Calculations on CaY₂MoO₆ in P1, #1 with r2SCAN+U yield a field gradient Vzz (Ca) of 2.05 ×10²¹ V/m², a field gradient's asymmetry (Ca) of 0.45, a quadrupole coupling size (Ca) of 2.02 MHz, a highest NQR line (Ca) of 0.424 MHz, a field gradient Vzz (Mo) of -10.9 ×10²¹ V/m² and a field gradient's asymmetry (Mo) of 0.26.
With r2SCAN+rVV10, we obtain for a-Si₀.₆₈Al₀.₂₆Ca₀.₀₆O₀.₈₁N₀.₆₆ (remark: a learned potential made the glass) a density of 2.87 g/cm³.
Calculations on BaFeN₂ in Cmce, #64 with r²SCAN yield a shear modulus of 24.8 GPa, a Young's modulus of 68.2 GPa, a Poisson ratio of 0.37, a density of 5.81 g/cm³, a hydrostatic bulk modulus of 87.6 GPa and a universal anisotropy index of 3.3.
With r2SCAN+rVV10, we obtain for Pb2ZnO2Cl2 in C2/m an exfoliation energy of 24.9 meV/Å², an exfoliation energy of 77 meV/atom and a layer ionisation energy of 6.09 eV.
With r²SCAN, we obtain for Sr₂PdSn₆ in Cmce, #64 a volume of 28.6 Å³/atom.
Calculations on a barium interstitial (Baᵢ) in Ba₃AlF₉ in Pnma, #62 with r2SCAN with HSE06 band edges yield a zero phonon line (hole capture at charge +1) of 7.30 eV, a relaxation energy (hole capture at charge +1) of 1.34 eV, a mean phonon energy (hole capture at charge +1) of 38 meV, a lower bound on the Huang Rhys factor (hole capture at charge +1) of 34.9, a classical barrier to nonradiative capture (hole capture at charge +1) of 6.62 eV and an emission peak if radiative (hole capture at charge +1) of 5.96 eV.
With PET-OMAD-S+D3(BJ) (machine-learned potential), we obtain for PbBrI in R3̄m, #166 (+1% (0001) biaxial strain) (remark: without LO-TO splitting) a highest zone-center phonon of 132 cm-1.
With r2SCAN shifted to the HSE06 gap, we obtain for RbPTeO₅ in P1̄, #2 a refractive index at long wavelengths of 1.74, an electronic permittivity of 3.03, a refractive index at 589 nm of 1.77, a birefringence at long wavelengths of 0.142, a birefringence at 589 nm of 0.159 and a Abbe number of 36.